Li4UO5 (space group I4/m), interstitial H; r2SCAN with HSE06 band edges; PL band width W(300 K) for hole capture by the 0 state: 0.65 eV